Calculated properties

1. Al2Br2I6Mn (space group C2/m): r2SCAN+U+rVV10 formation energy -0.89 eV atom⁻¹
2. HfMgN2 (space group Pnma): r²SCAN Froehlich coupling parameter of the electron polaron 1.15, binding energy of the electron polaron 91 meV, polaron mass for electrons 0.72 m0, hole–LO-phonon Fröhlich coupling αh 1.07, binding energy of the hole polaron 85 meV, m* (hole polaron) 0.57 m0
3. hexagonal tungsten bronze ferric fluoride: r2SCAN+U ΔE_hull 16 meV/atom, ρ_calc 3.15 g/cc [measured: FeF3 (D0_12, R-3c): density 3.52 g/cm³]
4. CaF5Sb (space group Cc): r²SCAN (remark: signs depend on the cell's orientation) linear electrooptic coefficient r42 (ionic term) 2.55 pm/V, linear electrooptic coefficient r33 (ionic term) 1.72 pm/V, linear electrooptic coefficient r62 (ionic term) -1.44 pm/V, linear electrooptic coefficient r53 (ionic term) -0.95 pm/V, linear electrooptic coefficient r23 (ionic term) 0.58 pm/V, linear electrooptic coefficient r11 (ionic term) -0.93 pm/V
5. AgCu2MnS4 (space group I-42m): r²SCAN occupation n_4d per Ag atom 9.7, occupied Ag 4d band center relative to the Fermi level -3.67 eV, occupation n_3d per Cu atom 9.5, occupied Cu 3d band center relative to the Fermi level -2.45 eV, occupation n_3d per Mn atom 5.4, occupied Mn 3d band center relative to the Fermi level -2.92 eV
6. amorphous aluminum titanium tellurium oxide (Al/(Al+Ti+Te) = 0.34, Ti/(Al+Ti+Te) = 0.13): r2SCAN+rVV10 (remark: a learned potential made the glass) harmonic cV at 100 K 0.195 J/g·K, harmonic cV at 150 K 0.286 J/g·K, harmonic cV at 200 K 0.360 J/g·K, harmonic cV at 250 K 0.416 J/g·K, harmonic cV at room temperature 0.459 J/g·K, harmonic cV at 400 K 0.516 J/g·K
7. C12H11I2N2ORh (space group P-1): r2SCAN+rVV10 occupation n_2p per C atom 2.7, C 2p-band center vs. VBM (occupied states) -5.33 eV, occupation n_2p per O atom 4.4, O 2p-band center vs. VBM (occupied states) -6.89 eV, occupation n_5p per I atom 5.5, I 5p-band center vs. VBM (occupied states) -0.86 eV
8. Br5Cs3I2Pb2 (space group I4/mmm): r2SCAN+rVV10 electron eff. mass (ab plane) 0.23 m0, c-axis electron effective mass 5.4 m0
9. Br2Ca4PSb (space group P2/m), lattice parameters set to Ca4PAsBr2 values: r²SCAN (remark: doubtful) static relative permittivity 12.4
10. AlGa7P8 (space group F-43m), valence-band holes: PBEsol on HSE06 bands with spin–orbit coupling (remark: The power factor isn't converged with the carriers' mesh of wavevectors) ħω_max 56 meV
11. hexagonal Ni3Sn: LDA (remark: without LO-TO splitting) highest phonon wavenumber at q = 0 (without LO–TO splitting) 282 cm-1
12. GeP4 (space group P2_1/c): r²SCAN single-crystal elastic constant C46 10.1 GPa
13. Ca2LaRhSr (space group P4/mmm), lattice parameters set to SrCa2LaNi values: HISS electronic density of states near the Fermi level (within about 0.2 eV) 0.752 states/eV per atom
14. F8FeH2Na2 (space group C2/m): r2SCAN+U shifted to the HSE06 gap RI at 589 nm (30° from the c axis) 1.49, RI at 589 nm (vibration direction 55° from a) 1.63, b-axis refractive index at 589 nm 1.63
15. ZnTe (110)/BeO (11-20) interface: r2SCAN+rVV10 with HSE06 band edges valence band discontinuity ΔEv (positive if higher in ZnTe) 3.24 eV, conduction band discontinuity ΔEc (positive if higher in ZnTe) -4.32 eV
16. CoPd9V2 (space group P4/mmm): r²SCAN V 3d PDOS at EF (states/eV/V atom) 1.70, Co 3d PDOS at EF (states/eV/Co atom) 0.99, Pd 4d PDOS at EF (states/eV/Pd atom) 0.67